Computed values

r2SCAN predicts that intermetallic CaTiCu2 [P4/mmm, #123] has a conventional cell volume of 70.37 Å³ and a number of atoms in the cell of 4.
PBEsol predicts that In3P2Sb [P3m1, #156] has a conventional cell volume (12 atoms) of 339.2 Å³.
PBEsol predicts that Mn2CrGeS6 [R3, #146] has a conventional cell volume (hexagonal axes, Z = 3) of 468.8 Å³.
PET-OMat-S+D3(BJ) (machine-learned potential) predicts that CuTl3P2Te2 [P-4m2, #115] has a conventional cell volume of 233.6 Å³, a number of formula units Z of 1 and a volume per atom of 29.20 Å³.
r²SCAN+rVV10 predicts that perovskite CaHfS3 has a conventional cell volume of 431.2 Å³ and a number of atoms in the cell of 20.
r2SCAN gives GeSi2As4 [I-42m, #121] a conventional cell volume (14 atoms) of 312.8 Å³.
TM gives KInF2Cl2 [P4/mmm, #123] a conventional cell volume of 141.9 Å³, a number of atoms in the cell of 6 and a volume per atom of 23.64 Å³.
PBE gives intermetallic FeAu3Zn2 [P-3m1, #164] a conventional cell volume of 95.40 Å³ and a number of atoms in the cell of 6.
r2SCAN predicts that TiVNi2Ga2 [P63/mmc] has a conventional cell volume of 159.8 Å³ and a number of formula units Z of 2.
PBEsol gives CdCu3S3Se [Pmm2, #25] a conventional cell volume of 155.2 Å³ and a number of atoms in the cell of 8.
r2SCAN gives the zirconium tin oxide Zr3SnO8 [I-42m, #121] a conventional cell volume (24 atoms) of 273.6 Å³ and a volume per atom of 11.40 Å³.
r2SCAN gives Rb2CaSiO4 [I-4] a conventional cell volume (Z = 2) of 284.8 Å³ and a volume per atom of 17.80 Å³.